compound  space group  method  remark  result
ordered Ge0.5Si0.5Se2  P21/c, No. 14  r2SCAN+rVV10  -  unit-cell volume 1401 Å³; number of atoms in the cell 48
LiFeAs  P4/nmm  PET-OMat-S (machine-learned potential)  -  unit cell volume 86.91 Å³; number of formula units Z 2
Pt2Pd2GeSi3  Pm, No. 6  PBEsol  -  unit-cell volume 120.5 Å³; number of formula units Z 1
CeCu2SiGe  I4mm  PET-OMat-S (machine-learned potential)  -  unit cell volume 169.6 Å³; number of formula units Z 2; volume per atom 16.96 Å³
double perovskite Ba2CoMoO6  -  PBE  -  volume of the unit cell 533.7 Å³; number of formula units Z 4
Ba3Zn3N4  P-1, No. 2  r2SCAN  -  volume of the conventional unit cell 234.2 Å³; number of formula units Z 1; volume per atom 23.42 Å³
Sr2PdO3  Immm  PBEsol  -  conventional cell volume (12 atoms) 176.8 Å³
BSe  R-3m, No. 166  rev-vdW-DF2  doubtful: the cell may not be fully relaxed  volume of the unit cell (hexagonal axes, Z = 6) 195.9 Å³